| crystal | space group | case | method | remark | result |
|---|---|---|---|---|---|
| Cd3HgS2Se2 | Pmm2 | +1.5% biaxial strain in the (100) plane, other dimensions held | DFT-PBEsol | - | E_strain 4.165 meV atom⁻¹; average in-plane normal stress (+ tensile, − compressive) 1.789 GPa |
| CuAcO3 | Pm-3m, cubic | - | DFT-PBEsol | - | magnetic moment per atom 0.00 Bohr magnetons per atom |
| InRh2Tb | Fm-3m, cubic | - | DFT-r2SCAN | - | mass per unit volume 11.05 g/cm^3; signed distance to the hull of all other phases (positive above) -50 meV atom⁻¹; total DOS at the Fermi energy 0.24 per eV per atom |
| Cd2CaSb2 | P-3m1, trigonal | - | PET-OMAD-S (machine-learned potential) | without LO-TO splitting | ω_max(Γ) 166 cm^-1 |
| Ta2B | I4/m, tetragonal | - | linear response in PBEsol | - | λep 0.39 |
| KIBr2Cl2 | I4cm, tetragonal | - | r2SCAN+rVV10 | - | average volume per atom 33.1 Å³ per atom |
| cubic CsSnBr3 | Pm-3m | - | DFT-r2SCAN | - | mass per unit volume 4.13 g/cm^3; signed distance to the hull of all other phases (positive above) -2 meV atom⁻¹; atomisation energy per atom 2.94 eV/atom |
| LiNa7O4 | P-43m, cubic | - | G0W0 from r2SCAN | - | computed spin-orbit-corrected G0W0 minimum direct gap 4.86 eV; computed G0W0+SOC direct–fundamental gap difference 0.00 eV |